Calculated properties

formula, space group, theory, remark, result
Sc2In4O9, "P-3c1, #165", r²SCAN, -, root-mean-square displacement of Sc along one axis at 0 K 0.040 Å; root-mean-square displacement of In along one axis at 0 K 0.032 Å; root-mean-square displacement of O along one axis at 0 K 0.054 Å
film of Sb2Te(0001) on K2SiF6(111), -, r2SCAN+rVV10, this method failed a lab check: work of separation, work of interfacial separation 0.18 J m⁻²